DFT results

According to r2SCAN, tetragonal B4P3Sb (I-42m, No. 121) has a unit cell volume of 208.3 Å³ and a number of formula units Z of 2.
At the r2SCAN level, tetragonal Mo4IrCoSi2 (P-4m2, No. 115) shows a conventional cell volume of 111.6 Å³, a number of formula units Z of 1 and a volume per atom of 13.95 Å³.
According to r2SCAN, orthorhombic Pd13Zn3 (Amm2, No. 38) has a volume of the conventional unit cell (Z = 2) of 467.8 Å³.
At the PBE level, rhombohedral WSe2 (R3m, No. 160) shows a volume of the unit cell (hexagonal axes, Z = 3) of 221.8 Å³.
According to HSE06, monoclinic Ag2Cu3Al2 (C2/m, No. 12) has a cell volume (14 atoms) of 200.3 Å³ and a volume per atom of 14.31 Å³.
According to MACE-MPA-0 (machine-learned potential), tetragonal EuRh2Ge2 (I4/mmm, No. 139) has a volume of the conventional unit cell (Z = 2) of 188.3 Å³.
According to revTPSS, tetragonal NiCu3Zn2 (P4/mmm, No. 123) has a conventional cell volume (Z = 1) of 69.78 Å³.
At the SevenNet-l3i5 (machine-learned potential) level, trigonal RbCdInF6 (P312, No. 149) shows a unit-cell volume of 180.9 Å³ and a number of formula units Z of 1.